Computed values

Compound; Symmetry; Method; Result
Cu₇Sb; P6̄m2; r²SCAN; "volume of the unit cell (8 atoms) 102.8 Å³; volume per atom 12.85 Å³"
K₂SeS₃; P2₁/c; r2SCAN+rVV10; "volume of the unit cell 734.2 Å³; number of formula units Z 4; volume per atom 30.59 Å³"
CdLiRbTe₂; I4̄m2; HSE; volume of the unit cell (10 atoms) 328.9 Å³
InAl₂Ga₆Ag₃La₃; F222; MACE-MPA-0 (machine-learned potential); "volume of the unit cell (Z = 4) 1280 Å³; volume per atom 21.34 Å³"